Simulation summary

NiRhBi6 (C2/m) by r2SCAN+rVV10 => 3d-projected local density of states at the Fermi level per eV per nickel atom 0.59, 4d-projected local density of states at the Fermi level per eV per rhodium atom 0.48, 6s-projected local density of states at the Fermi level per eV per bismuth atom 0.059, 6p-projected local density of states at the Fermi level per eV per bismuth atom 0.29
Mg2Ag6Zn3 (C2/m) by r²SCAN => 4d-projected local density of states at the Fermi level per eV per silver atom 0.034, 3d-projected local density of states at the Fermi level per eV per zinc atom 0.005
ordered MnSe1.5S0.5 (P-3m1) by r2SCAN+rVV10 => 3d-projected local density of states at the Fermi level per eV per manganese atom 0.18, 4p-projected local density of states at the Fermi level per eV per selenium atom 0.27, 3p-projected local density of states at the Fermi level per eV per sulfur atom 0.22
PdAuZn2 (P4/mmm) by r²SCAN => 4d-projected local density of states at the Fermi level per eV per palladium atom 0.24, 5d-projected local density of states at the Fermi level per eV per gold atom 0.087, 3d-projected local density of states at the Fermi level per eV per zinc atom 0.006
ScIr3Si7 (R-3c) by r²SCAN => 3d-projected local density of states at the Fermi level per eV per scandium atom 0.091, 5d-projected local density of states at the Fermi level per eV per iridium atom 0.029, 3p-projected local density of states at the Fermi level per eV per silicon atom 0.020
PtAgSb (F-43m) by r²SCAN => 5d-projected local density of states at the Fermi level per eV per platinum atom 0.41, 4d-projected local density of states at the Fermi level per eV per silver atom 0.10, 5s-projected local density of states at the Fermi level per eV per antimony atom 0.088, 5p-projected local density of states at the Fermi level per eV per antimony atom 0.57
HfZr2Ni2Rh2As4 (Pm) by r²SCAN => 5d-projected local density of states at the Fermi level per eV per hafnium atom 0.53, 4d-projected local density of states at the Fermi level per eV per zirconium atom 0.85, 3d-projected local density of states at the Fermi level per eV per nickel atom 0.63, 4d-projected local density of states at the Fermi level per eV per rhodium atom 1.07, 4s-projected local density of states at the Fermi level per eV per arsenic atom 0.020, 4p-projected local density of states at the Fermi level per eV per arsenic atom 0.35
Ni9Zn2Sn (P4/mmm) by r²SCAN => 3d-projected local density of states at the Fermi level per eV per nickel atom 0.71, 3d-projected local density of states at the Fermi level per eV per zinc atom 0.023, 5s-projected local density of states at the Fermi level per eV per tin atom 0.10, 5p-projected local density of states at the Fermi level per eV per tin atom 0.18
Pd2CuAu (R-3m) by r²SCAN => 4d-projected local density of states at the Fermi level per eV per palladium atom 0.73, 3d-projected local density of states at the Fermi level per eV per copper atom 0.16, 5d-projected local density of states at the Fermi level per eV per gold atom 0.067
Zr3Co2Zn9 (Immm) by r²SCAN => 4d-projected local density of states at the Fermi level per eV per zirconium atom 1.03, 3d-projected local density of states at the Fermi level per eV per cobalt atom 0.79, 3d-projected local density of states at the Fermi level per eV per zinc atom 0.015
HfZr5N6 (C2/m) by r²SCAN => 5d-projected local density of states at the Fermi level per eV per hafnium atom 0.36, 4d-projected local density of states at the Fermi level per eV per zirconium atom 0.52, 2p-projected local density of states at the Fermi level per eV per nitrogen atom 0.11
Gd2Co3Si5 (Ibam) by r²SCAN => 5d-projected local density of states at the Fermi level per eV per gadolinium atom 0.49, 4f-projected local density of states at the Fermi level per eV per gadolinium atom 0.034, 3d-projected local density of states at the Fermi level per eV per cobalt atom 0.75, 3p-projected local density of states at the Fermi level per eV per silicon atom 0.24